compound  symmetry  method  result
NiRh2Ti  P4/mmm  DFT-PBEsol  unit cell volume (4 atoms) 51.71 Å³; volume per atom 12.93 Å³
Mn4Fe2B  Fd-3m  DFT-PBE  conventional cell volume 1206 Å³; number of atoms in the cell 112
NbZrNa3Si3O12  Cc  r²SCAN+rVV10  volume of the unit cell (Z = 4) 1036 Å³; volume per atom 12.95 Å³
Al4Ru8NbTaTi2  I4/mmm  PET-OMat-S (machine-learned potential)  conventional cell volume (32 atoms) 463.0 Å³; volume per atom 14.47 Å³
Mo4Se6TeS  P1  HSE06+D3(BJ)  volume of the conventional unit cell 237.4 Å³; number of formula units Z 1
SnMg5CaGeO2  Amm2  DFT-r2SCAN  volume of the conventional unit cell 332.6 Å³; number of atoms in the cell 20
PtTaSi  P-62m  DFT-PBE  unit cell volume 138.8 Å³; number of formula units Z 3; volume per atom 15.42 Å³
CaBi2O6Te  R3  DFT-r2SCAN  unit cell volume (hexagonal axes) 474.9 Å³; number of atoms in the cell 30